Simulation summary

At the r2SCAN level, cubic InPtRhMg (F-43m) shows a Rh 4d contribution to N(E_F) in states per eV per Rh atom of 1.17, a Pt 5d contribution to N(E_F) in states per eV per Pt atom of 0.46, an In 5s contribution to N(E_F) in states per eV per In atom of 0.040 and an In 5p contribution to N(E_F) in states per eV per In atom of 0.46.